Computed values

compound & symmetry & method & result \\
\hline
LaAgGa2 & R-3m & HSE12s & unit cell volume (hexagonal axes, Z = 3) 275.3 Å³ \\
monoclinic AsS$_{2}$ & C2/m & rVV10 & unit cell volume (Z = 4) 278.6 Å³; volume per atom 23.22 Å³ \\
In2SbAs & P-4m2 & revPBE+D3(BJ) & unit cell volume 125.8 Å³; number of formula units Z 1 \\
hexagonal Zr$_{4}$B$_{2}$TeSe & P$\bar{6}$m2 & N12 & unit cell volume 140.4 Å³; number of formula units Z 1 \\